DFT results

* rock salt AlP: DFT (PBEsol) cell volume 127.6 Å³, number of atoms in the cell 8